Calculated properties

| formula | symmetry | functional | PDOS(E_F) of hafnium 5d orbitals per eV per atom of Hf | PDOS(E_F) of titanium 3d orbitals per eV per atom of Ti | PDOS(E_F) of iridium 5d orbitals per eV per atom of Ir |
|---|---|---|---|---|---|
| HfTi4Ir | C2/m | DFT (r2SCAN) | 0.48 | 0.86 | 0.12 |